Simulation summary

## In6WO12 in R-3, compare: mixture
LDA against the same mixture relaxed again results
LDA decomposition energy (compound minus competing-phase mixture): -20 meV/atom